r²SCAN+rVV10 predicts that In₄Sn₂Bi₅ [No. 12] has an average QTAIM charge of In of 0.25 e, an average QTAIM charge of Sn of 0.03 e and an average QTAIM charge of Bi of -0.21 e.
r2SCAN gives Hg₃(AsO₄)Cl [No. 198] an average QTAIM charge of Hg of 0.81 e, an average QTAIM charge of As of 2.78 e, an average QTAIM charge of O of -1.16 e and an average QTAIM charge of Cl of -0.60 e.
r2SCAN predicts that KRhP₄O₁₂ [No. 12] has an average QTAIM charge of K of 0.91 e, an average QTAIM charge of Rh of 1.57 e, an average QTAIM charge of P of 3.87 e and an average QTAIM charge of O of -1.50 e.
r2SCAN gives La10Sn3As3 [P-62m] an average QTAIM charge of La of 1.13 e, an average QTAIM charge of Sn of -1.87 e and an average QTAIM charge of As of -1.76 e.